First-principles data

According to optB86b-vdW, RuRhAl2 [P4/mmm, No. 123] has a cell volume V (4 atoms) of 53.31 Å³.

At the r2SCAN+rVV10 level, WMoS3Se [P3m1, No. 156] shows a cell volume V (6 atoms) of 112.1 Å³.

According to DFT (r2SCAN), VFe6Si5 [Immm, No. 71] has a cell volume V (24 atoms) of 251.0 Å³.

At the r2SCAN+D3(BJ) level, ZnO shows a cell volume V of 46.78 Å³, a number of formula units Z of 2 and a volume per atom of 11.69 Å³.

According to r2SCAN+D4, HfH2(BH4) [Pban, No. 50] has a cell volume V (16 atoms) of 109.1 Å³.

According to rVV10, GeP [R3m, No. 160] has a cell volume V (hexagonal axes) of 271.2 Å³ and a number of formula units Z of 6.

According to DFT (r2SCAN), NbV7Mo4 [P-1, No. 2] has a cell volume V (12 atoms) of 172.9 Å³.

According to PET-MAD-S 1.6 (machine-learned potential), NaInTe2 [I4/mcm, No. 140] has a cell volume V of 501.9 Å³ and a number of formula units Z of 4.

At the DFT (PBEsol) level, HfPtO4 [I4_1md, No. 109] shows a cell volume V (Z = 4) of 281.0 Å³ and a volume per atom of 11.71 Å³.

According to DFT (r2SCAN), LiCa2RuO6 [I4/m] has a cell volume V of 219.7 Å³ and a number of atoms in the cell of 20.

According to MEAM (force field), L12 FePd3 [Pm-3m] has a cell volume V (4 atoms) of 56.92 Å³.

According to r2SCAN+rVV10, C11H15N5O3 [P-1, No. 2] has a cell volume V of 595.7 Å³ and a number of formula units Z of 2.